{"formula": "Zr3Mg", "sg": "No. 221", "xc": "PBEsol", "total EPC strength λ": 0.492, "mean free path l_e of conduction electrons at 300 K [nm]": 2.903}
{"formula": "RbTlGa2Br8", "sg": "R-3", "xc": "r2SCAN+rVV10", "Rb 4p electron count per atom (filled states)": 6.0, "Rb 4p-band center vs. VBM (occupied states) [eV]": -9.37, "Tl 6s electron count per atom (filled states)": 2.0, "Tl 6s-band center vs. VBM (occupied states) [eV]": -3.14, "Tl 6p electron count per atom (filled states)": 0.7, "Ga 4s electron count per atom (filled states)": 0.9}
{"formula": "SrZnSnP2O8", "sg": "No. 2", "case": "vacancy on the O sublattice, site multiplicity 2, Wyckoff letter i, coordinates 0.17, 0.49, 0.39", "xc": "r2SCAN with HSE06 band edges", "remark": "further charges may be stable", "charge-state transition level (0/2+) referenced to the VBM [eV]": 1.87, "charge-state transition level (0/2+) under the CBM [eV]": 2.66}
{"formula": "NaFr2Sb", "sg": "No. 194", "xc": "r2SCAN+rVV10", "nearest-neighbour Na–Sb distance [Å]": 3.33, "nearest-neighbour Fr–Na distance [Å]": 3.94}
{"formula": "CrVO4-type FePO4", "xc": "r2SCAN+U", "remark": "without LO-TO splitting", "highest Γ-point phonon frequency [cm^-1]": 1140}
{"formula": "Au2MgO4", "sg": "No. 88", "xc": "HSE06", "calculated direct gap E_g^dir [eV]": 2.95, "calculated E_gap with SO coupling [eV]": 2.79, "calculated smallest direct gap including spin–orbit coupling (SOC) [eV]": 2.79}
{"formula": "MgCd5S4Te2", "sg": "No. 156", "xc": "PBEsol", "remark": "without LO-TO splitting", "highest Γ-point phonon frequency [cm^-1]": 343}
{"formula": "Ni3Si", "sg": "No. 225", "xc": "PBEsol", "density of states N(E) averaged over approximately E_F ± 0.2 eV [states/eV per atom]": 0.666, "mean Fermi velocity ⟨v_F⟩ [10⁵ m/s]": 4.517}
{"formula": "AlInZn3Se6", "sg": "No. 146", "case": "hole carriers", "xc": "r2SCAN + SOC", "maximum power factor divided by relaxation time at 300 K [×10¹⁰ W/(m K² s)]": 5.3, "maximum power factor divided by relaxation time at 600 K [×10¹⁰ W/(m K² s)]": 17, "maximum power factor divided by relaxation time at 900 K [×10¹⁰ W/(m K² s)]": 30}
{"formula": "Cu3Cr4O12", "sg": "Im-3", "xc": "r2SCAN+U", "Cu 3d electron count per atom (filled states)": 9.1, "centroid of the occupied Cu 3d PDOS (E_F = 0) [eV]": -4.50, "Cr 3d electron count per atom (filled states)": 4.0, "centroid of the occupied Cr 3d PDOS (E_F = 0) [eV]": -3.42, "O 2p electron count per atom (filled states)": 4.9, "centroid of the occupied O 2p PDOS (E_F = 0) [eV]": -3.89}
{"formula": "AlSm3O6", "sg": "No. 36", "xc": "r2SCAN+rVV10", "B_0 [GPa]": 151}
{"formula": "Rb3KVCl6", "sg": "R-3c", "xc": "r2SCAN+U+rVV10", "Rb 4p electron count per atom (filled states)": 6.0, "Rb 4p-band center vs. VBM (occupied states) [eV]": -10.51, "K 3p electron count per atom (filled states)": 6.0, "K 3p-band center vs. VBM (occupied states) [eV]": -13.24, "V 3d electron count per atom (filled states)": 3.6, "V 3d-band center vs. VBM (occupied states) [eV]": -0.78}
{"formula": "PtNdSi", "sg": "No. 109", "xc": "r²SCAN", "C11 [GPa]": 172, "C12 [GPa]": 82.2, "C13 [GPa]": 101, "C33 [GPa]": 211, "C44 [GPa]": 38.4, "C66 [GPa]": 47.1}
{"formula": "Be2Si2Bi3Sb", "sg": "No. 5", "xc": "PET-OMAD-S (machine-learned potential)", "atomic volume [Å³ per atom]": 26.0}
{"formula": "CaNaP", "sg": "No. 129", "xc": "r²SCAN", "ρ_calc [g/cm^3]": 2.268, "average distance from each atom to its closest neighbor [Å]": 2.905, "a [Å]": 4.245, "lattice constant c [Å]": 7.642, "avg. NN distance at the Na site (12 neighbors) [Å]": 3.129}
{"formula": "AlNi6Ta", "sg": "No. 123", "xc": "r²SCAN", "Ta 5d electron count per atom (filled states)": 4.1, "centroid of the occupied Ta 5d PDOS (E_F = 0) [eV]": -3.79, "Ni 3d electron count per atom (filled states)": 8.9, "centroid of the occupied Ni 3d PDOS (E_F = 0) [eV]": -2.27, "Al 3p electron count per atom (filled states)": 2.5, "centroid of the occupied Al 3p PDOS (E_F = 0) [eV]": -4.41}